DFT results

## film of Au(111) on RbLuS2(0001)
r²SCAN+rVV10 results
remark: this method failed a lab check: work of separation
interface separation energy: 0.489 J/m2

## P63/mmc MoSe2(0001) on Fm-3m AgBr(100)
r²SCAN+rVV10 results
interface separation energy: 0.40 J/m2
shortest interatomic distance across the interface: 3.38 Å
interface dipole: -0.31 eV

## film of TbMg(110) on AgGaS2(101)
r²SCAN+rVV10 results
remark: this method failed a lab check: work of separation
interface separation energy: 2.10 J/m2

## film of LaMg3(111) on Ti2AlN(0001)
r²SCAN+rVV10 results
interface separation energy: 2.55 J/m2
shortest interatomic distance across the interface: 2.83 Å
contact potential difference (CPD): -1.98 eV

## film of BaF2(110) on LaOBr(001)
r²SCAN+rVV10 results
interface separation energy: 0.221 J/m2
shortest interatomic distance across the interface: 3.36 Å
interface dipole: -0.0235 eV

## film of ZrB2(0001) on Bi2OS2(001)
r²SCAN+rVV10 results
remark: this method failed a lab check: work of separation
interface separation energy: 3.45 J/m2

## film of Ti3AlN(100) on Li(110)
r²SCAN+rVV10 results
interface separation energy: 1.78 J/m2
shortest interatomic distance across the interface: 2.91 Å
contact potential difference (CPD): 0.82 eV

## film of CaZnF4(001) on SrZnF4(001)
r²SCAN+rVV10 results
interface separation energy: 1.38 J/m2
shortest interatomic distance across the interface: 2.35 Å
interface dipole: 0.223 eV